[DFT-r2SCAN] Ag2CdGeS4 in I-42m: unit cell volume (Z = 2) = 368.2 Å³
[PET-MAD-S 1.6 (machine-learned potential)] Fr2PdPtO4 in Amm2, #38: unit cell volume (16 atoms) = 403.4 Å³, volume per atom = 25.21 Å³
[DFT-PBE] BiVO4 in P2/c, #13: unit cell volume = 165.4 Å³, number of formula units Z = 2
[r²SCAN+rVV10] Li2PbF6 in P42/mnm: unit cell volume = 209.0 Å³, number of atoms in the cell = 18
[r²SCAN+D3(BJ)] Ba3SiS3O2 in Cmm2: unit cell volume = 454.6 Å³, number of formula units Z = 2, volume per atom = 25.26 Å³
[DFT-r2SCAN] Pb8O5(AsO4)2 in C2/m, #12: unit cell volume (92 atoms) = 1664 Å³
[PET-OMat-S (machine-learned potential)] PtPd2Ga in P4/mmm, #123: unit cell volume (4 atoms) = 60.58 Å³
[DFT-r2SCAN] YNb2O5N in P1, #1: unit cell volume (Z = 4) = 441.4 Å³, volume per atom = 12.26 Å³
[r²SCAN+SOC] BaAu3Si in I4mm, #107: unit cell volume = 224.1 Å³, number of atoms in the cell = 10
[DFT-PBEsol] LiDy2Rh in Fm-3m: unit cell volume = 324.0 Å³, number of atoms in the cell = 16, volume per atom = 20.25 Å³
[r²SCAN+rVV10] C5H2N2O6U in C2/c, #15: unit cell volume = 1526 Å³, number of formula units Z = 8
[DFT (LDA)] KAlTe2 in C2/c (remark: doubtful: it relaxed to a cell whose proportions differ from the given one's by over 8%): unit cell volume (16 atoms) = 534.9 Å³, volume per atom = 33.43 Å³
[DFT-PBE] Y2Ge2O7 in C2/m, #12: unit cell volume (22 atoms) = 318.6 Å³
[DFT-r2SCAN] Pd7Ge in Fm-3m, #225: unit cell volume = 474.6 Å³, number of atoms in the cell = 32
[DFT-PBEsol] Ga8N4P2SbAs in Cm, #8: unit cell volume = 530.8 Å³, number of formula units Z = 2
[r²SCAN+rVV10] LuCo3NiB in Cmmm, #65: unit cell volume = 285.8 Å³, number of atoms in the cell = 24